DFT results

amorphous Zr79Ba21 oxide by r2SCAN+rVV10 (remark: a learned potential made the glass; this method failed its lab check; its conductivities tend to be low) -> Allen–Feldman thermal conductivity κ_AF at T = 600 K 0.896 W/m-K
YCuTeS (space group No. 14), Mg_Y defect by HSE06 hybrid DFT -> acceptor ionization energy (0/−) 0.01 eV, (0/−) defect level below the bottom of the conduction band 1.12 eV
orthorhombic GeS (space group No. 62), at 300 K by r2SCAN+rVV10 -> median free path of the heat carriers 24 nm, median group velocity of heat-carrying phonons 2.0 km s⁻¹, median τ of heat-carrying phonons 11 ps
fergusonite GdNbO4(110) covered by cubic RbCl(100) by r2SCAN+rVV10 with HSE06 band edges (remark: 4f levels left out) -> E_v(film) - E_v(substrate) -0.763 eV, E_c(film) - E_c(substrate) 0.342 eV
SnMo6Se8 (space group R-3) by r2SCAN meta-GGA -> interband part of Im ε(ω) at a photon energy of 3 eV 16, interband part of Im ε(ω) at a photon energy of 5 eV 12
MgZn2-type ScRe2 by PBEsol + spin-orbit coupling -> maximum phonon energy 33 meV
TmRh3C (space group No. 221) by r2SCAN meta-GGA -> ħω_p (intraband, unscreened) 1.79 eV, lowest plasmon energy 12.06 eV, percentage of solar radiation absorbed by an opaque slab 47 %, fraction of daylight transmitted by a 10-nm-thick film 16 %, average imaginary part of the interband relative permittivity (800–2500 nm) 26
CaFe2O4-type NaTi2O4 by r2SCAN meta-GGA -> elastic shear modulus 88 GPa, Young's modulus E 222 GPa